Simulation summary

vdW-DF2 predicts that magnesium telluride (space group P63/mmc) (at 4 GPa) has an onset of the high-absorption region (α ≥ 10/μm) of 2.961 eV, a reflectance R at λ = 589 nm of 24.10 %, a refractive index at 589 nm of 2.927, an absorption index k at 589 nm of 0.068, a refractive index at 193 nm of 1.368 and an absorption index k at 193 nm of 2.348. r²SCAN predicts that PtNi4Zn (space group Cmmm) (spins ferromagnetic) has a magnetic moment per atom of 0.4 μB per atom. HSE06 predicts that TbMo2SbO9 (space group C2/c) (remark: 4f levels left out) has a computed direct band gap of 4.28 eV, a computed E_g^SOC of 4.22 eV and a computed minimum direct band gap with spin-orbit coupling of 4.27 eV. HSE06+SOC predicts that electrons as charge carriers in beta-mercuric iodate has a S (300 K, doping 1e+18 cm⁻³) of -561 μV/K, a S (300 K, doping 1e+19 cm⁻³) of -365 μV/K, a S (300 K, doping 1e+20 cm⁻³) of -187 μV/K and a S (300 K, doping 1e+21 cm⁻³) of -60 μV/K. r²SCAN gives Ca3Pd2Zn3 (space group Cmcm) a reflectivity (450 nm) of 60 %, a reflectivity (550 nm) of 65 %, a reflectivity (633 nm) of 66 % and a reflectivity (650 nm) of 66 %. r²SCAN gives HfNiCuSi2 (space group I-4m2) a ħω_p of 4.4 eV, a Fermi velocity v_F (rms) of 0.64 ×10⁶ m/s, a total DOS at the Fermi level (both spins) of 0.24 per eV per atom, an EPC constant λ of 0.19, an electron-phonon coupling parameter for transport of 0.21 and a median phonon energy weighted by α_tr²F(ω)/ω of 18 meV. r²SCAN predicts that V12IrGe3 (space group Pmmm) has an absorption cross section per particle volume (C_abs/V) for a small sphere immersed in water, 400 to 700 nm of 11 μm²/μm³ and an absorption cross section per particle volume (C_abs/V) for a small sphere immersed in water, 700 to 1350 nm of 3.0 μm²/μm³. r²SCAN gives Y2IrSn (space group P4/mmm) an interband imaginary permittivity ε″ at 0.5 eV of 21, an interband imaginary permittivity ε″ at 0.75 eV of 22, an interband imaginary permittivity ε″ at 1 eV of 28, an interband imaginary permittivity ε″ at 1.25 eV of 32, an interband imaginary permittivity ε″ at 1.5 eV of 30 and an interband imaginary permittivity ε″ at 2 eV of 17. r2SCAN+rVV10 predicts that KSrCdBr5 (space group C2/c) has an E_hull of 81 meV per atom, a cohesive energy of 3.18 eV per atom and a crystal density of 3.60 g cm⁻³. HSE06+SOC gives electrons as charge carriers in cobalt phosphosulfide (space group Pbca) a S (900 K, doping 1e+18 cm⁻³) of -788 μV/K, a S (900 K, doping 1e+19 cm⁻³) of -589 μV/K, a S (900 K, doping 1e+20 cm⁻³) of -394 μV/K and a S (900 K, doping 1e+21 cm⁻³) of -214 μV/K. HSE06 predicts that V2NP (space group P63/mmc) has a c33 of 391.0 GPa, a c44 of 181.7 GPa, a ν (Hill average) of 0.313, a longitudinal wave velocity of the polycrystalline aggregate of 8.127 km s⁻¹, a polycrystalline shear wave velocity of 4.237 km s⁻¹ and a Θ_D (elastic) of 640.9 K. r2SCAN with HSE06 band edges gives Al on Be's site in RbZnBe3F9 (space group P-6c2) (in the growth that favours it most) a formation energy at the VBM for charge state +1 of -3.76 eV, a formation energy at the VBM for charge state 0 of 3.31 eV and a formation energy at the VBM for charge state -1 of 9.39 eV. HSE06 gives Cs2V2O5 (space group C2/m) a computed direct band gap of 3.30 eV. HSE06+SOC predicts that SrCuScSe3 (space group P21/m) has a σ/τ at zero doping and T = 600 K of 3.6e-05 ×10¹⁸ per Ω m s and a σ/τ at zero doping and T = 900 K of 0.0036 ×10¹⁸ per Ω m s. r2SCAN with HSE06 band edges predicts that a N-site vacancy (VN) in InAlN2 (space group Pna21) (site 4a at 0.1 0.15 0.41, in equilibrium with the phases into which the crystal would decompose) has a formation energy at the VBM for charge state +3 of -0.83 eV, a formation energy at the VBM for charge state +2 of -0.21 eV, a formation energy at the VBM for charge state +1 of 0.47 eV and a formation energy at the VBM for charge state 0 of 3.22 eV. r2SCAN+rVV10 gives In2SnBi2 (space group C2/m) an unscreened free-electron (Drude) plasma energy of 8.31 eV, a −ε_1/ε_2 at 633 nm of 1.0, a solar absorptance at zero transmittance of 18 %, a luminous transmittance of a 10 nm thick film of 17 % and a mean imaginary dielectric constant ε₂ due to interband transitions at wavelengths of 800 to 2500 nm of 34.